## PtS₂/MoSTe heterobilayer
r²SCAN+rVV10 with HSE06 band edges results
remark: this method failed a lab check: barrier for holes
VBM of MoSTe relative to PtS₂: 1.988 eV

## B2 Mg1 Si1 [P4₂/mmc, #131]
r²SCAN results
density: 2.57 g/cm3
ΔE vs. competing phases: 296 meV atom⁻¹
atomisation energy per atom: 4.54 eV/atom
DOS(E_F): 0.19 per eV per atom

## P63/mmc Cr2AlC(0001) on I23 Bi12SiO20(100)
r²SCAN+rVV10 with HSE06 band edges results
remark: this method failed a lab check: a barrier's change between two metals on one substrate
p-type Schottky barrier height: 2.34 eV

## In1 Nb1 O6 Sr2 [Fm3̄m, #225]
r²SCAN results
electron effective mass: 3.10 m0

## Ra2 S6 U1 [P4₂/nmc, #137]
r²SCAN+rVV10 results
electron effective mass: 7.10 m0

## Ba1 Ca1 Ir1 O6 Ra1 [F4̄3m, #216]
r²SCAN results
mass loss as O₂ in the first decomposition step: 1.9 %

## Hf2 Mn1 Rh1 [P4/mmm, #123], neutral Rh-on-Mn antisite (RhMn), 32 atoms per supercell
r²SCAN+rVV10 results
electronic density of states near the Fermi level (within about 0.4 eV): 0.417 states/eV per atom

## Ca2LaMoO6 [P21/c]
r²SCAN+U shifted to the HSE06 gap results
calculated absorption threshold measured from the band-gap energy: 0.58 eV
absorption threshold for vertical transitions at α = 10 μm⁻¹: 2.07 eV
direct absorption coefficient at 589 nm: 8.8 per μm
limiting efficiency of a 0.5-micrometre-thick solar cell based on the direct absorption spectrum: 8.5 %

## Cl4 Cr1 Li2 [C2/c, #15]
r²SCAN+U results
distance to the convex hull: 0.0 meV atom⁻¹
density: 2.40 g/cm3

## LaRhPdGa2 [P4/nmm]
r²SCAN results
unscreened Drude plasma energy: 4.03 eV
minimum unscreened plasma energy over polarizations: 3.08 eV
energy of the lowest plasmon mode: 12.94 eV
plasmonic figure of merit −ε′/ε″ at 633 nm: 0.30
total solar absorptance of an opaque surface: 38 %
visible light transmittance of a 10 nm film: 30 %

## Ag1 Hf2 Ta1 [Ama2, #40]
BEEF-vdW results
remark: doubtful: it includes the strain energy of another functional's geometry
formation energy referenced to the Pm3̄n phases of Ta₃Ag and Hf₃Ag: -16.65 meV atom⁻¹

## Cu3 Pt3 Rh2 [Immm, #71]
r²SCAN results
principal EFG component V_zz at the Rh site: 1.11 ×10²¹ V/m²

## Bi3 In1 Pd1 [C2/m, #12]
r²SCAN+rVV10 results
maximum ρλ over the transport axes: 27.0 ×10⁻¹⁶ Ω m²

## Ba1 Cr2 Fe1 O8 [P1̄, #2]
r²SCAN+U results
calculated energy band gap: 1.1 eV

## tetragonal InTe (321) [I4/mcm, #140]
RPBE results
surface energy: 0.1 J/m^2

## Ba1 Mn2 O14 P4 [P1̄, #2]
r²SCAN+U results
effective mass of holes at an angle of 10° to [11̄0]: 6.6 m0
effective mass of holes at an angle of 9° to [111̄]: 8.1 m0
effective mass of holes at an angle of 5° to [111]: 12 m0

## MgBeTe2 [I-42d]
DD-r²SCANH with spin-orbit coupling results
calculated energy band gap: 3.1 eV

## Au2 Ge1 Si1 Y2 [P6̄m2, #187]
r²SCAN results
principal EFG component V_zz at the Y site: 0.00 ×10²¹ V/m²
electric field gradient asymmetry η at the germanium nucleus: 0.00
principal EFG component V_zz at the Si site: -1.12 ×10²¹ V/m²

## C₁₄H₉Cl₂N₃O₃S [P1̄, #2]
r²SCAN with spin–orbit coupling results
hole-band spin splitting: 0.00 meV
linear-in-k valence-band spin-splitting parameter: 0.00 eV Å
spin-orbit-induced spin splitting in the conduction band: 0.00 meV
spin-splitting coefficient α for conduction electrons: 0.00 eV Å

## Mg2HfO4 [C2/m]
GGA-PBEsol results
mean high-frequency relative permittivity: 3.449
n_∞ (orientational average): 1.857

## ZnHfO3 [R3c]
r²SCAN results
modulus of rigidity: 83 GPa
elastic modulus (E): 217 GPa

## O2 Te4 V3 [C2/m, #12]
r²SCAN+rVV10 results
site-resolved magnetic moment (O): -0.08 μ_B

## As2 S4 Sn3 Te2 [R3̄m, #166]
r²SCAN+rVV10 results
closest As–Te contact distance: 2.79 Å
closest As–S contact distance: 2.81 Å
closest Sn–S contact distance: 2.82 Å

## Mo2 O8 Zr1 [P3̄1c, #163]
r²SCAN+rVV10 results
E_f: -2.5 eV/atom

## Ag1 Cu1 Sn1 Te4 Zn1 [I4̄, #82]
MACE-MPA-0 (machine-learned potential) results
remark: without LO-TO splitting
top zone-centre optical mode: 168 cm-1

## langasite-type Ba₃Ga₃TaSi₂O₁₄
r²SCAN results
bulk modulus: 101 GPa

## rutile NiF2 [P42/mnm]
r²SCAN+U and HSE06 results
ε_inf: 2.45
ionic permittivity: 2.44
refractive index: 1.57
birefringence: 0.033
reflectance in the transparent region below the gap: 0.049
electronic polarizability: 2.60 Å³ per formula unit
observed: refractive index = 1.56

## Mo4 Nb1 Ti1 (100) [Cmmm, #65], t_film = 8.9 Å
r²SCAN+SOC results
remark: doubtful: it includes the strain energy of another functional's geometry
surface energy: 2.8 J/m^2

## Ir4 Sr3 Zn2 [C2/m, #12]
r²SCAN results
principal EFG component V_zz at the Zn site: 8.67 ×10²¹ V/m²
electric field gradient asymmetry η at the zinc nucleus: 0.57
absolute value of the nuclear quadrupole coupling constant of zinc: 25.6 MHz
Zn NQR frequency ν_NQR (highest line): 7.26 MHz

## C1 Fe2 Ru1 Zn1 [P4/mmm, #123], 10 GPa
LDA+SOC results
electronic density of states near the Fermi level (within about 0.2 eV): 0.910 states/eV per atom
maximum local spin moment: 1.367 μ_B
maximum magnitude of the site-projected orbital moment: 0.037 μ_B

## C₁₂H₁₂N₂Te₂ [P1̄, #2]
HSE results
calculated energy band gap: 2.1 eV

## As1 P1 Si1 Zn1 [Cc, #9], substitutional Nb on the Si site (NbSi), at the defect's most favorable μ limit
r²SCAN with HSE06 band edges results
defect formation energy of the +1 charge state for E_F at the valence band edge: 1.72 eV
defect formation energy of the 0 charge state for E_F at the valence band edge: 2.29 eV
defect formation energy of the -1 charge state for E_F at the valence band edge: 3.60 eV
defect formation energy of the -2 charge state for E_F at the valence band edge: 6.09 eV